First-principles data

We ran rVV10 on C10H7Sb3 (P-1, triclinic) and found that its V/N is 15 Å^3/atom.

We ran r2SCAN meta-GGA on Al2WO6 (P42/mnm, tetragonal) and found that its V/N is 10 Å^3/atom.